Computed values

compound  symmetry  system  functional  remark  lattice thermal conductivity [W/(m K)]  isotopically pure lattice thermal conductivity [W/(m K)]  lattice thermal conductivity in 100 nm grains [W/(m K)]  lattice thermal diffusivity [mm²/s]  isochoric heat capacity [MJ/(m³ K)]  heat capacity weighted anharmonic linewidth percent of frequency
MoNi4  I4/m  at T = 600 K  r²SCAN  metallic, and in good metals electrons carry most of the heat; by r2SCAN, their part is 22 W/(m K) at 300 K; the lattice part leaves out scattering by electrons, so may be too high  9.4  10  8.2  2.6  3.58  1.4
RbK3Au2As2  Pm  at T = 300 K  r2SCAN+rVV10  -  0.92  0.92  0.74  0.67  1.37  4.0